First-principles data

## LaAl [#63]
r²SCAN results
principal plasma energy ratio ħω_p,mid/ħω_p,max: 0.86
solar absorptance α_s (flat surface): 37 %
daylight transmittance at a film thickness of 10 nm: 17 %
negative of the ratio of the real to the imaginary part of the permittivity at 633 nm: 0.12
reflectance at 633 nm: 61 %
difference in %R between polarizations (λ = 633 nm): 3 points

## AsSe2 [#164]
r²SCAN results
principal plasma energy ratio ħω_p,mid/ħω_p,max: 1
solar absorptance α_s (flat surface): 54 %
daylight transmittance at a film thickness of 10 nm: 43 %
negative of the ratio of the real to the imaginary part of the permittivity at 633 nm: 0.00
reflectance at 633 nm: 32 %
difference in %R between polarizations (λ = 633 nm): 0 points